First-principles data

Q: What does r2SCAN with spin–orbit coupling give for Ba3MnNb2O9 (space group P-3m1)?
A: The magnetic anisotropy constant K is 0.0067 MJ/m³.

Task: estimate the HSE06 with spin–orbit coupling result for electrons in wurtzite BeSe (space group P63mc).
Answer: thermopower at 600 K for a doping level of 1e+18 cm⁻³ -696 μV/K, thermopower at 600 K for a doping level of 1e+19 cm⁻³ -498 μV/K, thermopower at 600 K for a doping level of 1e+20 cm⁻³ -308 μV/K and thermopower at 600 K for a doping level of 1e+21 cm⁻³ -141 μV/K

Task: estimate the GGA-PBEsol result for CaCu2SiS4 (space group I-42m) (+1.6% [100] uniaxial strain, lateral dimensions fixed).
Answer: wavenumber of the lowest-lying optical phonon at the Brillouin zone centre (negative if imaginary) 61.67 cm⁻¹, direction-averaged optical dielectric constant 7.041 and polarization-averaged long-wavelength refractive index 2.653

Q: What does r2SCAN+rVV10 give for the lanthanum(111)–anti-CdI2-structured tantalum hemicarbide (01−11) interface?
A: The reversible work per unit area to separate the interface into two free surfaces is 2.71 J/m^2, the work of adhesion (capped at twice the metal surface energy) is 1.70 J/m^2, the equilibrium wetting angle θeq is 0 degrees and the interface spacing is 2.57 angstrom.

Task: estimate the r2SCANh result for BaGa2Ge2O8 (space group P2_1/c).
Answer: calculated band-gap energy 5.1 eV

Q: What does r²SCAN give for TiCu3Ga (space group Cmcm)?
A: The bulk modulus K is 151 GPa.

Task: estimate the r²SCAN result for B19′ ZrCu martensite (remark: metallic, and in good metals electrons carry most of the heat).
Answer: bulk modulus divided by modulus of rigidity 3.32, longitudinal sound velocity vL 4.88 km s⁻¹, shear-wave speed cs 2.26 km s⁻¹, average sound velocity 2.54 km s⁻¹, Debye temperature (ΘD) 292 K and minimum lattice thermal conductivity 0.78 W m⁻¹ K⁻¹
In the lab, ZrCu (amorphous) shows a transverse speed of sound of 1.98 km/s (ultrasonic velocity) and a Debye temperature of 231 K.

Task: estimate the r²SCAN result for Zr2Ag (space group I4/mmm).
Answer: ρ(300 K) 27 μΩ cm

Q: What does r2SCAN and PBEsol+U give for Cr4SiSe8 (space group F-43m) (remark: signs depend on the cell's orientation)?
A: The piezoelectric constant e14 is -0.13 C/m².

Q: What does r²SCAN give for a (011)-oriented KDy(SO4)2·H2O surface (space group P2_1/c) (top layer H, then 2 O (out of O2H), half a plane of K2O2H2, H (out of O2H) and O) (remark: 4f levels left out)?
A: The energy of filled surface states above the top of the valence band is 0.70 eV and the mean in-plane tensile surface stress is 0.3 N/m.

Task: estimate the r2SCAN shifted to the HSE06 gap result for K3AlO3 (space group C2/m).
Answer: threshold energy for direct absorption of 1 per micrometer 5.19 eV, calculated blueshift of the absorption onset from the bandgap 0.59 eV, threshold energy for direct absorption of 10 per micrometer 5.82 eV, optical absorption coefficient for vertical transitions at a wavelength of 589 nm 0.00 per μm and limiting efficiency of a 0.5-micrometre-thick solar cell based on the direct absorption spectrum 0.0 %

Task: estimate the r²SCAN result for BaRhIn4 (space group Cmcm).
Answer: imaginary part of the dielectric constant due to interband transitions at 3 eV 8.6 and imaginary part of the dielectric constant due to interband transitions at 5 eV 5.2

Task: estimate the r²SCAN result for ErNiSi3 (space group Cmmm) (remark: metallic, and in good metals electrons carry most of the heat).
Answer: bulk modulus divided by modulus of rigidity 1.40, longitudinal sound velocity vL 6.32 km s⁻¹, shear-wave speed cs 3.82 km s⁻¹, average sound velocity 4.22 km s⁻¹, Debye temperature (ΘD) 499 K and minimum lattice thermal conductivity 1.2 W m⁻¹ K⁻¹

Q: What does HSE give for CsAg3Cl4 (space group Cmmm)?
A: The calculated band-gap energy is 2.3 eV.

Q: What does r²SCAN give for CsNi(CN)2Cl (space group I4/mmm)?
A: The E(VB) − E(VB−1) in the spin channel of the valence-band maximum is 0.16 eV.

Task: estimate the SevenNet-0 (machine-learned potential) result for Ni6Zn2N (space group P4/mmm).
Answer: wavenumber of the lowest-lying optical phonon at the Brillouin zone centre (negative if imaginary) 107.5 cm⁻¹